Task: estimate the r2SCAN+rVV10 result for C4H10BrNO (space group P21/c, monoclinic).
Answer: energy above hull (E_hull) 153 meV/atom, cohesive energy 4.05 eV per atom and ρ 1.83 g/cm^3

Q: What does r2SCAN give for CaIrGe (space group P4/nmm)?
A: The partial DOS of Ca 3d states at EF per eV and Ca atom is 0.54, the partial DOS of Ir 5d states at EF per eV and Ir atom is 0.36, the partial DOS of Ge 4s states at EF per eV and Ge atom is 0.041 and the partial DOS of Ge 4p states at EF per eV and Ge atom is 0.36.

Q: What does r2SCAN+U shifted to the HSE06 gap give for Li3Ti3VO8 (space group C2/m, monoclinic)?
A: The long-wavelength refractive index is 2.51, the optical dielectric constant is 6.31, the Δn (long-wavelength limit) is 0.902, the optical anisotropy Δn (589 nm) is 0.521 and the photon energy at which the direct absorption coefficient reaches 1 μm⁻¹ is 1.33 eV.

Q: What does r2SCAN give for Y5C3P (space group C2/m, monoclinic)?
A: The cell volume per atom is 19.2 Å³/atom.

Task: estimate the r2SCAN+U result for Mn3Ti3Sn2O16 (space group Cm, monoclinic).
Answer: energy above hull (E_hull) 116 meV/atom, ρ 4.83 g/cm^3 and ΔEf with SOC -2.304 eV per atom

Q: What does r2SCAN with HSE06 band edges give for nitrogen substituting for oxygen (N(O)) in parawollastonite (CaSiO3) (space group P21/c, monoclinic) (site multiplicity 4, Wyckoff letter e, coordinates 0.27 0.12 0.39)?
A: The (+/0) thermodynamic transition level above the valence band edge is 1.23 eV, the (+/0) thermodynamic transition level below the conduction band edge is 5.47 eV, the (0/−) thermodynamic transition level above the valence band edge is 2.88 eV and the (0/−) thermodynamic transition level below the conduction band edge is 3.82 eV.

Q: What does r2SCAN+rVV10 give for Fr2NaCmCl6 (space group Fm-3m, cubic)?
A: The energy above hull (E_hull) is 0.0 meV/atom, the ρ is 4.89 g/cm^3, the M_tot is 7 μB per formula unit and the ΔEf with SOC is -2.447 eV per atom.

Task: estimate the r2SCAN result for AlHf3N2 (space group P63/mmc, hexagonal).
Answer: DOS(EF) 0.28 per eV per atom

Q: What does r2SCAN with HSE06 band edges give for germanium substituting for arsenic (Ge(As)) in orthorhombic As2O5 (4a site at (0.12, 0.65, 0.9))?
A: The emission linewidth at 300 K for electron capture by the 0 charge state is 0.72 eV.

Task: estimate the r2SCAN result for SrHg3B4O10 (space group P1, triclinic).
Answer: ρ 5.97 g/cm^3, decomposition energy (negative if stable) 91 meV/atom and cohesive energy 5.06 eV per atom

Task: estimate the HSE06 result for the inner-shell 3d5/2 electrons of Zr atoms in HfZrO4 (space group P-4m2, tetragonal).
Answer: electron binding energy with the valence band edge Ev taken as zero 177.95 eV

Q: What does r2SCAN give for Ni (space group I4/mmm, tetragonal)?
A: The average volume of nickel atoms by Bader partitioning is 10.6 Å³.

Task: estimate the r2SCAN result for the inner-shell 2p electrons of Al atoms in SrAl2Si2O8 (space group C2/c, monoclinic) (reference: aluminium, in space group 225).
Answer: electron binding energy with the valence band edge Ev taken as zero 71.63 eV, ΔBE -1.07 eV, core-level shift in the initial-state approximation -3.99 eV and final-state screening contribution to the chemical shift 2.92 eV

Task: estimate the r2SCAN+rVV10 with HSE06 band edges result for sulfur substituting for selenium (S(Se)) in 3R-InSe (under growth conditions most conducive to the defect, on the 3a site at (0, 0, 0.28)).
Answer: formation energy with the Fermi level at midgap 0.08 eV

Q: What does r2SCAN+rVV10 give for BaAsSe3 (space group P21/c, monoclinic) (calculated at 600 K)?
A: The cubic anharmonic force as a percentage of the harmonic force at classical thermal displacements is 27, the four-phonon percentage of the total scattering rate of heat-carrying phonons is 16 and the off-diagonal contribution to lattice thermal conductivity in percent is 30.

Q: What does r2SCAN give for Ba3SrSi4 (space group Pmm2)?
A: The median-to-maximum ratio of the plasma frequencies along the three principal axes is 0.58, the solar-weighted absorptance of a planar surface is 60 %, the visible light transmission (VLT) at 10 nm film thickness is 38 %, the Q_LSP (−ε′/ε″) at 300 nm is 0.13, the optical reflectivity at a wavelength of 300 nm is 44 % and the variation of reflectance R with polarisation at 300 nm is 10 points.

Task: estimate the r2SCAN + SOC result for conduction-band electrons in Ru3Al2Si3 (space group P-1, triclinic) (remark: The undoped crystal's own electrons and holes change the coefficient by 10 μV/K or more up to 10¹⁸ per cm³ at 300 K, up to 10²⁰ at 600 K and up to 10²⁰ at 900 K, and the second set's often at heavier doping and lower temperature too. Those values, of which some even have their sign reversed, hang on the gap, and on giving electrons and holes the same relaxation time. HSE06 gives these bands a gap of 0.60 eV).
Answer: S at carrier concentration 1e+18 cm⁻³ and T = 300 K -354 μV/K, S at carrier concentration 1e+19 cm⁻³ and T = 300 K -297 μV/K, S at carrier concentration 1e+20 cm⁻³ and T = 300 K -143 μV/K and S at carrier concentration 1e+21 cm⁻³ and T = 300 K -86 μV/K

Task: estimate the r2SCAN result for Sc8AlC4 (space group I4/m, tetragonal).
Answer: DOS(EF) 0.58 per eV per atom

Q: What does r2SCAN give for BaRhPdSb2 (space group P4/nmm, tetragonal)?
A: The C_abs/V of a small sphere in water (400–700 nm) is 29 μm²/μm³ and the C_abs/V of a small sphere in water (700–1350 nm) is 7.5 μm²/μm³.

Task: estimate the r2SCAN+rVV10 result for In2Se5 (space group I4/m, tetragonal).
Answer: C16 -2.8 GPa

Q: What does r2SCAN give for MgTi4C2N3 (space group Immm)?
A: The cell volume per atom is 9.8 Å³/atom.

Task: estimate the r2SCAN result for Ba3MgGe2 (space group Ibam, orthorhombic) (remark: may be too low, without LO-TO splitting).
Answer: highest phonon frequency ω_max 217 1/cm

Task: estimate the HSE06 result for Ba2MgP2 (space group Ibam, orthorhombic).
Answer: optical dielectric constant 7.27, optical index n 2.70, n_max − n_min 0.171, reflectance in the transparent region below the gap 0.211 and αel 24.0 Å³ per formula unit

Task: estimate the PET-OMat-S (machine-learned potential) result for CdRuGa (space group Cmcm).
Answer: frequency of the lowest Γ-point optical mode (negative values denote imaginary frequencies) 32.69 1/cm

Q: What does r2SCAN+rVV10 give for a Td-TaIrTe4(001)/tetragonal CuAl2(101) junction?
A: The W_sep is 0.691 J/m2, the minimum atom–atom distance between film and substrate is 2.60 angstrom and the Φ(TaIrTe4) − Φ(CuAl2) is -0.285 eV.

Q: What does r2SCAN+rVV10 give for TiTaBi (space group P4/nmm, tetragonal)?
A: The interband contribution to ε2 at 0.5 eV is 47, the interband contribution to ε2 at 0.75 eV is 38, the interband contribution to ε2 at 1 eV is 43, the interband contribution to ε2 at 1.25 eV is 25, the interband contribution to ε2 at 1.5 eV is 23 and the interband contribution to ε2 at 2 eV is 11.

Q: What does r2SCAN+rVV10 give for electron self-trapping in Rb3Ac2BiS6 (space group C2/m, monoclinic) (remark: no self-trapped carrier was found)?
A: The energy gain upon self-trapping is 0.00 eV.

Task: estimate the r2SCAN result for MgAl2TeO6 (space group C2/c, monoclinic).
Answer: electron DOS mass mde 1.5 mₑ, Nc at 300 K 4.6e+19 per cm³, splitting between the lowest and second-lowest conduction bands 0.75 eV, effective hole mass 2.9 mₑ, effective hole mass for density of states calculations 6.3 mₑ and VB effective density of states at 300 K 4e+20 per cm³

Q: What does HSE06 give for Sr2LaAl2O7 (space group I4/mmm, tetragonal)?
A: The computed Eg (one spin channel) is 5.82 eV.

Task: estimate the r2SCAN result for Ni3Pd3Sn2 (space group Pmmm, orthorhombic).
Answer: unscreened free-electron (Drude) plasma energy 1.75 eV, energy of the lowest-lying plasmon 14.90 eV, Q_LSP (−ε′/ε″) at 633 nm 0.43, αs (opaque sample) 34 %, luminous transmittance T_lum for a 10 nm thin film 19 % and energy width ΔE of the hyperbolic window 0.00 eV

Q: What does GW (G0W0@r2SCAN) give for beta-BiF3?
A: The computed minimum direct band gap is 7.51 eV, the quasiparticle renormalization factor Z at the VBM is 0.80, the Z(CBM) is 0.84, the computed E_gap with SO coupling is 6.30 eV and the computed lowest direct bandgap including spin-orbit interaction is 6.40 eV.

Task: estimate the r2SCAN result for Ga2Al3 (space group R-3m, rhombohedral).
Answer: cell volume per atom 16.4 Å³/atom